First-principles data

When TiAg2Au [#69] is calculated with DFT-PBEsol (remark: doubtful: it relaxed to a cell whose proportions differ from the given one's by over 8%), the magnetic moment is 0.35 μB/formula unit.
We ran r²SCAN+U on CsMgTiF6 [#74] and found that its magnetic moment is 1.00 μB/formula unit.
We ran DFT-PBEsol on ScCr2Te4 [#12] and found that its net moment per formula unit is 6.68 μB.
We ran DFT-r2SCAN on Fe3Al2Si3 [#118] and found that its total spin moment per formula unit is 0.00 μB.
When L10 MnGa [#123] is calculated with DFT (LDA) (remark: other calculations of this phase find no net moment), the net magnetic moment is 2.29 μB per formula unit.
We ran r²SCANh on Mg15Hf16GeN32 [P-4m2] and found that its magnetic moment per formula unit is 0.00 μB.
When LiCoBr4 [#82] is calculated with DFT-PBEsol, the total spin moment is 0.00 μB/formula unit.
We ran DFT-r2SCAN on ThRhSb [#216] and found that its total spin moment per formula unit is 0.00 μB.